We ran r²SCAN on Yb3Pt4 [R-3] and found that its total magnetic moment per formula unit is 0.00 μB. We ran r²SCAN on InNi2Pr2 [P4/mbm] (remark: 4f moments left out) and found that its total magnetic moment per formula unit is 0.00 μB. We ran PBEsol on NNdNiSi [P4/nmm] (remark: 4f moments left out) and found that its total magnetic moment per formula unit is 0.00 μB. When Mn2Nb2O9Zn2 [P-3c1] is calculated with PBE+U, the total magnetic moment per formula unit is 0.00 μB. We ran r2SCAN+rVV10 on CaF6Ra2 [P-3] and found that its total magnetic moment per formula unit is 0.00 μB. When SnGeO [P63mc] is calculated with r2SCAN+rVV10, the total magnetic moment per formula unit is 0.00 μB. We ran r²SCAN on Ag5Fe4 [I4/mmm] (remark: another spin order may be lower) and found that its total magnetic moment per formula unit is 11.48 μB. When AuCaP [P63/mmc] is calculated with r2SCAN+rVV10, the total magnetic moment per formula unit is 0.00 μB. We ran r2SCAN+U+rVV10 on BaBr8MnSr2 [P2/m] and found that its total magnetic moment per formula unit is 5.00 μB. We ran r²SCAN on BiCNb2 MAX phase and found that its total magnetic moment per formula unit is 0.00 μB. When BiKZn [P4/nmm] is calculated with r2SCAN+rVV10, the total magnetic moment per formula unit is 0.00 μB. We ran PBE+U on GdPt2Si2 [P4/nmm] (remark: other calculations of this phase find no net moment) and found that its total magnetic moment per formula unit is 7.35 μB.